Simulation summary

orthorhombic MgSe₂O₅ (magnesium diselenite) in Pbcn, #60, point defect Va_O, 8d: 0.19, 0.21, 0.16
functional: r2SCAN with HSE06 band edges
remark: further charges may be stable
300 K emission peak width (FWHM) for capture of a CBM electron by the +1 charge state: 0.59 eV